Q: What does r2SCAN+rVV10 give for C18H12N2NiS2 (space group #14)?
A: The effective valence band density of states (300 K) is 3.9e+19 cm^-3, the splitting between the top valence band and the next same-spin band is 0.00 eV and the magnitude of the VBM offset between spin channels is 0.56 eV.

Q: What does r2SCAN+U give for V2Gd2O7 (space group #227)?
A: The effective valence band density of states (300 K) is 1.4e+21 cm^-3, the splitting between the top valence band and the next same-spin band is 0.00 eV and the magnitude of the VBM offset between spin channels is 1.25 eV.

Task: estimate the r2SCAN+rVV10 result for Ce2GeCl2 (space group #164).
Answer: effective valence band density of states (300 K) 4.1e+21 cm^-3, splitting between the top valence band and the next same-spin band 0.00 eV and magnitude of the VBM offset between spin channels 0.32 eV

Task: estimate the r2SCAN+rVV10 result for YCeH2I4 (space group #187).
Answer: effective valence band density of states (300 K) 6.9e+20 cm^-3, splitting between the top valence band and the next same-spin band 0.00 eV and magnitude of the VBM offset between spin channels 1.35 eV